Calculated properties

According to HSE06 + SOC, CB electrons in Ge3(PO4)F3 in No. 1 has a Seebeck coefficient (1e+18 cm⁻³ doping, 300 K) of -599 uV/K, a Seebeck coefficient (1e+19 cm⁻³ doping, 300 K) of -402 uV/K, a Seebeck coefficient (1e+20 cm⁻³ doping, 300 K) of -218 uV/K and a Seebeck coefficient (1e+21 cm⁻³ doping, 300 K) of -94 uV/K.
At the r2SCAN + SOC level, hole transport in TaMoN in No. 129 (remark: The undoped crystal's own electrons and holes change the coefficient by 10 μV/K or more up to 10²¹ per cm³ at 300 K, up to 10²¹ at 600 K and up to 10²¹ at 900 K, and the second set's often at heavier doping and lower temperature too. Those values hang on the overlap, and on giving electrons and holes the same relaxation time. r2SCAN can close a real gap. HSE06 gives these bands no gap) shows a Seebeck coefficient (1e+18 cm⁻³ doping, 300 K) of 1 uV/K, a Seebeck coefficient (1e+19 cm⁻³ doping, 300 K) of 1 uV/K, a Seebeck coefficient (1e+20 cm⁻³ doping, 300 K) of 1 uV/K and a Seebeck coefficient (1e+21 cm⁻³ doping, 300 K) of 0 uV/K.